First-principles data

With MACE-MPA-0 (machine-learned potential), we obtain for LaEuO3 (space group P3m1, #156) a unit cell volume (5 atoms) of 79.58 Å³.

With r²SCAN, we obtain for Cr2TaNbF12 (space group I4/mmm, #139) a unit cell volume of 513.6 Å³ and a number of formula units Z of 2.

Calculations on Cr2B (space group I4/mcm, #140) with r2SCAN+rVV10 yield a unit cell volume of 110.2 Å³, a number of formula units Z of 4 and a volume per atom of 9.184 Å³.

Calculations on Sn2WO4 (space group P4_2/mcm, #132) with r2SCAN+rVV10 yield a unit cell volume (Z = 2) of 244.9 Å³ and a volume per atom of 17.49 Å³.

Calculations on BaPdH3 (space group I4/mcm, #140) with r²SCAN yield a unit cell volume of 263.6 Å³ and a number of atoms in the cell of 20.

With PBE, we obtain for alpha-Ta a unit cell volume (2 atoms) of 36.57 Å³.

Calculations on Au8CuSn2 (space group C2/m) with PET-OMat-S (machine-learned potential) yield a unit cell volume (Z = 2) of 423.7 Å³.

Calculations on NiPt (space group C2/m, #12) with SevenNet-l3i5 (machine-learned potential) yield a unit cell volume (8 atoms) of 107.3 Å³.

With PBEsol, we obtain for Cd5Se4Te (space group I4/mmm) a unit cell volume of 467.2 Å³ and a number of formula units Z of 2.

With PET-OMat-S (machine-learned potential), we obtain for Ti2MnFeRu4 (space group I4/mmm) a unit cell volume (16 atoms) of 222.6 Å³ and a volume per atom of 13.91 Å³.

Calculations on LiSrPuCl6 (space group P-31c, #163) with r2SCAN+U yield a unit cell volume of 506.9 Å³ and a number of formula units Z of 2.

Calculations on Pd3Ni (space group C2/c, #15) with PBEsol yield a unit cell volume of 219.4 Å³ and a number of formula units Z of 4.